With r²SCAN+rVV10, we obtain for the (311) surface of NF3 [Fd-3] a surface energy σ of 0.02 J/m².